First-principles data

Nb5Ga2Al [I4/mcm]; r2SCAN meta-GGA; mean net atomic charge of Nb from Bader analysis 0.46 e; mean net atomic charge of Ga from Bader analysis -0.94 e; mean net atomic charge of Al from Bader analysis -0.41 e
Pd2PtI6 [C2/m]; r²SCAN+rVV10; mean net atomic charge of Pd from Bader analysis 0.15 e; mean net atomic charge of Pt from Bader analysis -0.01 e; mean net atomic charge of I from Bader analysis -0.05 e